When Ca₂PtO₄ (space group Cmmm, #65) is calculated with DFT (PBEsol), the mean width of the phonons, as a share of their frequency, at 300 K by the Boltzmann equation in PBEsol is 1.2 %, the lattice thermal conductivity in PBEsol at 300 K in the worst direction is 11.58 W/(m K), the ratio of the lattice thermal conductivity in PBEsol at 300 K in the best direction to that in the worst is 3.4, the lattice thermal conductivity in its best direction at 300 K by the Boltzmann equation in PBEsol is 39.18 W/(m K), the free path beyond which half of the heat is carried at 300 K by the Boltzmann equation in PBEsol is 50.6 nm and the mean lattice thermal conductivity with one isotope of each element at 300 K by the Boltzmann equation in PBEsol is 21.44 W/(m K).